Calculated properties

formula	space group	case	method	remark	result
Pd5Si	C2/m	-	r²SCAN	-	elastic modulus c11 276 GPa; elastic modulus c12 126 GPa; elastic modulus c13 124 GPa; elastic modulus c22 246 GPa; elastic modulus c23 156 GPa; elastic modulus c33 236 GPa
Fe2NdBaO5	P4/mmm	-	HSE	4f levels left out	calculated smallest direct band-gap energy Eg,dir 1.62 eV
Ca2Sr2BaF10	I4/mmm	300 K	r²SCAN	-	a-axis κph within one 100 nm crystallite 3.4 W m-1 K-1; κL along b in a single 100 nm grain 3.4 W m-1 K-1; c-axis lattice thermal conductivity of a single 100 nm grain 1.9 W m-1 K-1
CoOs2Ge	F-43m	-	PBEsol+DMFT	-	largest local d moment surviving at long times in the paramagnet 1.017 μ_B; largest instantaneous d-shell magnetic moment 1.577 μ_B; quasi-particle mass in units of the bare band mass 2.221
Pt6NbMg	P4/mmm	-	r²SCAN	-	unscreened free-electron (Drude) plasma energy 3.40 eV; lowest unscreened intraband plasma energy over electric-field directions 3.18 eV; solar absorptance of an opaque sample 39 %; visible transmittance T_vis at a film thickness of 10 nm 11 %; width of the energy range where the principal components of Re ε differ in sign 0.00 eV; mean ε2 over 800–2500 nm (interband only, no Drude term) 39
UMnSr2O6	P21/c	600 K	r2SCAN+U	-	median heat-carrier MFP 10 nm; median group velocity vg of the heat carriers 2.6 km/s; median relaxation time of heat-carrying phonons 3.6 ps
sinoite (Si2N2O)	-	complex formed by a Si vacancy defect and O-site F	HSE	F_O–v_Si(-3) may not be converged	ε(2-/3-) − Ev 3.68 eV; Ec − ε(2-/3-) 2.92 eV
Al5Ni3PtRu	P4mm	Al-site Fe (site 2 of 5), 1/20 substitution	GGA-PBEsol	-	substitution energy 1.5 eV
Sc4CBi2N	P-3m1	-	r²SCAN	-	average Bader volume per Sc atom 11.1 Å^3; average Bader volume per C atom 18.8 Å^3; average Bader volume per Bi atom 33.3 Å^3; average Bader volume per N atom 16.4 Å^3
SO2	P21	-	DD-r2SCANH	-	calculated Eg (direct) 7.974 eV
spinel Sc2MgS4	-	Sc interstitial	r2SCAN with HSE06 band edges	further charges may be stable	ε(3+/2+) − Ev 1.75 eV; Ec − ε(3+/2+) 0.89 eV; ε(2+/+) − Ev 2.18 eV; Ec − ε(2+/+) 0.45 eV
InAl4Te7	Pmn21	-	r2SCAN+rVV10	-	distance to the convex hull 72 meV atom⁻¹; crystal binding energy relative to isolated atoms 3.37 eV per atom; mass per unit volume 4.54 g/cm3; formation energy per atom including spin-orbit coupling -0.431 eV per atom
ThMgSe3	Cmcm	-	r²SCAN	-	mean atomic volume 25 A^3/atom
WS2	P-6m2	-	r2SCAN+rVV10	-	minimum tungsten–sulfur bond distance d_min 2.41 Å
TiCo3O8	Immm	(001)-oriented surface	r²SCAN	-	E_surf 1.0 J/m2
Er2Ni3B6	Cmmm	-	r²SCAN	-	bulk modulus B 202 GPa